Simulation summary

Q: What does hybrid DFT (HSE06) give for MnS<sub>5</sub>F (P1, triclinic) (remark: other calculations of this phase find no net moment)?
A: The net magnetic moment is 3.66 μB per formula unit.

Q: What does DFT (r2SCAN) give for NaBa<sub>2</sub>TcO<sub>6</sub> (Fm-3m, cubic)?
A: The net magnetic moment is 0.00 μB per formula unit.

Task: estimate the DFT (r2SCAN) result for SrCr<sub>2</sub>B<sub>6</sub> (Immm, orthorhombic).
Answer: net magnetic moment 0.00 μB per formula unit

Q: What does DFT (r2SCAN) give for Ac<sub>5</sub>Pt<sub>2</sub>O<sub>12</sub> (C2/m, monoclinic)?
A: The net magnetic moment is 1.00 μB per formula unit.